{"compound": "Rb3Ta3O6(BO3)2", "space_group": "No. 189", "method": "HSE06", "computed band gap [eV]": 4.2}
{"compound": "W7MoSe16", "space_group": "No. 187", "method": "r²SCAN + SOC", "r2SCAN gap with the coupling [eV]": 1.04}
{"compound": "Li2InGaSeTe3", "space_group": "No. 1", "system": "at 6 gigapascals", "method": "HSE06", "computed smallest direct gap [eV]": 1.344}
{"compound": "CdGeN2", "space_group": "No. 122", "method": "r2SCAN", "formation energy [eV/atom]": -0.1}
{"compound": "F-43m ZnSe(110) on I41/a SrZnF4(001), fit 2", "method": "r²SCAN+rVV10 with HSE06 band edges", "valence offset (film less substrate) [eV]": 4.01, "conduction offset (film less substrate) [eV]": -1.30}
{"compound": "YbNiGa", "space_group": "No. 62", "method": "r2SCAN", "electrons per atom (filled shells, Yb 5d)": 2.0, "band centre from the Fermi level (filled shells, Yb 5d) [eV]": -3.09, "electrons per atom (filled shells, Yb 4f)": 13.6, "band centre from the Fermi level (filled shells, Yb 4f) [eV]": -0.37, "electrons per atom (filled shells, Ni 3d)": 8.9, "band centre from the Fermi level (filled shells, Ni 3d) [eV]": -1.77}
{"compound": "beta-Ga2O3", "space_group": "C2/m", "system": "Cl on O's site next to Zn on Ga's site", "method": "HSE06", "binding energy (positive if they attract) (Cl_O(+1) + Zn_Ga(+1) → Cl_O–Zn_Ga(+2)) [eV]": 0.18, "binding energy (positive if they attract) (Cl_O(+1) + Zn_Ga(0) → Cl_O–Zn_Ga(+1)) [eV]": 0.54, "binding energy (positive if they attract) (Cl_O(+1) + Zn_Ga(-1) → Cl_O–Zn_Ga(0)) [eV]": 0.99}
{"compound": "cyclododecasulfur (S)", "method": "r²SCAN+D4", "shear modulus [GPa]": 4, "Young's modulus [GPa]": 12, "measured": "S (Fddd): Young's modulus 19.4 GPa; S (orthorhombic, Fddd): shear modulus 5.3 GPa (single crystal, 298 K, isotropic average)"}
{"compound": "Ag2SnAsSe2S2", "space_group": "No. 1", "system": "superlattice period 1 + 1", "method": "r2SCAN", "density [g/cm³]": 5.898, "mean distance to the nearest neighbour [Å]": 2.505, "lattice constant a [Å]": 4.090, "lattice constant b [Å]": 6.699, "lattice constant c [Å]": 6.833, "mean distance from Se to its 6 nearest neighbours [Å]": 2.898}
{"compound": "YBiIn2O6", "space_group": "No. 187", "system": "superlattice period 2 + 2", "method": "MACE-MPA-0 (machine-learned potential)", "formation energy [eV/atom]": -2.1}
{"compound": "V6C5", "space_group": "No. 151", "method": "PBEsol", "phonon-limited resistivity at 300 K [μΩ cm]": 56}
{"compound": "BaFe3Ge2", "space_group": "No. 194", "method": "r2SCAN", "interband ε2 (3 eV)": 9.0, "interband ε2 (5 eV)": 6.7}